DFT results

r2SCAN meta-GGA gives LiPr2AgO2Se2 (P-4m2) a m* of holes parallel to the (001) plane of 0.64 m0 and a hole mass parallel to the c-axis of 2.2 m0.
r2SCAN meta-GGA predicts that C on Sc's site in amorphous Sc2O3 (mean over sites, Fermi level at the valence band's top, against graphite and hcp Sc) (remark: the same calculation in HSE06 failed its lab check; a learned potential made the glass) has a formation energy of the +1 charge state of 5.33 eV, a formation energy of the 0 charge state of 8.97 eV and a formation energy of the -1 charge state of 11.48 eV.
r2SCAN meta-GGA predicts that Hg3(AsO4)Cl (P2_13) has an oxygen 2p occupation number per atom of 5.1, a band center ε_2p − E_VBM of occupied O states of -2.75 eV, a chlorine 3p occupation number per atom of 5.7 and a band center ε_3p − E_VBM of occupied Cl states of -1.32 eV.
HSE06 hybrid DFT gives BaAg2CrS4 (I-42m) a theoretical energy gap of 0.99 eV.
r2SCAN with HSE06 band edges predicts that La_Ta in LaTa3O9 (Pnma) (Wyckoff position 8d at (0.22, 0.0, 0.28), chemical potential limit that minimizes the defect formation energy) has a formation energy ΔEf with the Fermi level at the center of the bandgap of 2.61 eV.
DFT (PBEsol) gives Ti3MoGe2 (P-3m1) a lowest q = 0 optical phonon frequency ν_opt (minus sign if imaginary) of 110.8 1/cm, a phonon-limited in-plane resistivity ρab at 300 K of 86.89 uOhm cm, a ρc (phonon-limited, 300 K) of 45.77 uOhm cm, an electron-phonon coupling strength λ of 0.715 and a mean free path of electrons at 300 K of 2.251 nm.
r2SCAN meta-GGA predicts that rock salt zinc oxide (Fm-3m) has a mean static relative permittivity εs of 21.0, an average polar phonon energy of 69 meV and a mean phonon frequency of 34 meV. Experiment gives ZnO (hexagonal, P63mc) a static permittivity of 8.2.
r2SCAN+rVV10 with HSE06 band edges predicts that P63/m Si3N4(10-10) on Fd-3m Ge(110) has a barrier height for holes going from Si3N4 to Ge of -2.14 eV and a barrier height for electrons going from Ge to Si3N4 of 2.98 eV.
r2SCAN+rVV10 predicts that ordered Cs0.5Rb0.5Br (P4/mmm) has an average Bader volume of Cs of 35.8 Å³, an average Bader volume of Rb of 28.0 Å³ and an average Bader volume of Br of 40.6 Å³.
DFT-LDA gives a neutral Mo vacancy in MoBr4 (C2/m) (30-atom cell) (remark: doubtful: the cell, or its vacuum, may be too small for this result) a theoretical largest spacing between adjacent energy levels near the Fermi level of 0.242 eV and a theoretical occupied-unoccupied gap of 0.000 eV.
r2SCAN meta-GGA gives Hf2ZrAl (P4/mmm) an a of 4.339 Å, a lattice constant c of 4.342 Å, a density of 9.652 g cm⁻³ and a mean nearest-neighbour distance of 3.068 Å.
r2SCAN meta-GGA gives BaRh2Sn2 (I4/mmm) a plasma energy ħω_p along a of 3.0 eV and a plasma energy along the c axis of 4.2 eV.
r2SCAN meta-GGA predicts that K4V(CN)6 (P2_1/c) has a magnetic polarization J of 0.053 T.
AM05 gives SrMo6PS7 (R-3) (dopants on mutually distant sites) a mean density of states in a window of roughly ±0.4 eV centred on EF of 0.511 states/eV per atom.
r2SCAN+rVV10 gives La8Ir3Te4S (R-3m) an average Bader volume of La of 23.0 Å³, an average Bader volume of Ir of 34.2 Å³, an average Bader volume of Te of 41.7 Å³ and an average Bader volume of S of 29.6 Å³.
Boltzmann equation in r2SCAN, with Sm's mass set to 24 gives SmCrB4 (Pbam) (temperature: 300, mass of: Sm, mass: 24.0) (remark: without scattering by electrons or spins; metallic, and in good metals electrons carry most of the heat; the lattice part leaves out scattering by electrons, so may be too high) a phonon thermal conductivity along the b axis at T = 300 K from r²SCAN Boltzmann transport calculations with the mass of one atomic species modified of 34.16 W m⁻¹ K⁻¹ and a r²SCAN Boltzmann transport lattice thermal conductivity κ_lat along c at 300 K with an artificial mass for one element of 52.53 W m⁻¹ K⁻¹.
r2SCAN meta-GGA predicts that β-La2WO6 (P212121) has an elastic stiffness C44 of 40.0 GPa, an elastic stiffness C55 of 51.7 GPa and an elastic stiffness C66 of 44.2 GPa.
r2SCAN+rVV10 predicts that BaSr2SnS4 (Imma) has a mean Bader charge on barium atoms of 1.44 e, a mean Bader charge on strontium atoms of 1.52 e, a mean Bader charge on tin atoms of 1.04 e and a mean Bader charge on sulfur atoms of -1.38 e.
DD-RSH-CAM gives Nb_i in M-yttrium niobate a (5+/4+) defect level above the top of the valence band of 2.98 eV, a (5+/4+) defect level below the bottom of the conduction band of 3.41 eV, a (4+/3+) defect level above the top of the valence band of 3.19 eV, a (4+/3+) defect level below the bottom of the conduction band of 3.20 eV, a (3+/2+) defect level above the top of the valence band of 3.53 eV and a (3+/2+) defect level below the bottom of the conduction band of 2.86 eV.
PET-OMat-S (machine-learned potential) gives MoRh (P2/m) (cell parameters taken from NbRh) (remark: without LO-TO splitting) a highest Γ-point phonon frequency of 188 1/cm.
r2SCAN meta-GGA gives Y(SeO3)F (P2_1/c) (300 K) a single-grain lattice thermal conductivity κl (a axis, 100 nm grain) of 2.6 W m⁻¹ K⁻¹, a single-grain lattice thermal conductivity κl (b axis, 100 nm grain) of 2.2 W m⁻¹ K⁻¹ and a c-axis lattice thermal conductivity of a single 100 nm grain of 2.1 W m⁻¹ K⁻¹.
r2SCAN meta-GGA gives the (100) surface of BiInSe3 (Pnma) (4.9 Å film) a surface formation energy of 0.23 J m⁻².
HSE06 hybrid DFT predicts that 1T-chromium diselenide has a net magnetization of 0.79 μB/atom.
r2SCAN meta-GGA predicts that Co2HfGe (Cmcm) has a Néel point of 625 K, a T_ord (mean field) of 884 K, an asymptotic Curie temperature of -375 K, a spin-wave bandwidth of 578 meV, a spin-wave velocity vsw (maximum) of 130 km s⁻¹ and a lowest magnon velocity of 75 km s⁻¹.
r2SCAN meta-GGA predicts that Y2VGa6 (P-3m1) has an yttrium 4d occupation number per atom of 2.2, a normalized first moment of the occupied Y 4d projected density of states about EF of -2.57 eV, a vanadium 3d occupation number per atom of 3.9, a normalized first moment of the occupied V 3d projected density of states about EF of -1.43 eV, a gallium 4s occupation number per atom of 1.1 and a normalized first moment of the occupied Ga 4s projected density of states about EF of -6.61 eV.
r2SCAN+rVV10 predicts that the (11-20) surface of BI3 (P63/m) has a surface formation energy of 0.14 J m⁻².
r2SCAN with HSE06 band edges gives C_P in skutterudite iridium triphosphide a (0/-) defect level above the top of the valence band of 0.01 eV and a (0/-) defect level below the bottom of the conduction band of 0.71 eV.
r2SCAN meta-GGA predicts that the (110) face of Ca3Lu2Ge5 (Pbcm) has a surface formation energy of 0.96 J m⁻².
r2SCAN+rVV10 with HSE06 band edges gives the hexagonal GaN(10-10)/rhombohedral ScAlCO(01-12) interface a barrier height for holes going from GaN to ScAlCO of -2.32 eV and a barrier height for electrons going from ScAlCO to GaN of -0.291 eV.
r2SCAN meta-GGA gives TaNiP (Pnma) a ρλ along the worst axis of 45.9 ×10⁻¹⁶ Ω m².
r2SCAN with HSE06 band edges predicts that Li_Sr in Sr(SCN)2 (strontium thiocyanate) (C2/c) (in equilibrium with the host's decomposition products) (remark: further charges may be stable) has an E_form at the VBM (q = 0) of 1.73 eV and an E_form at the VBM (q = -1) of 3.05 eV.
HSE06 hybrid DFT predicts that CsK2BiCl6 (C2/c) has a theoretical energy gap of 4.80 eV.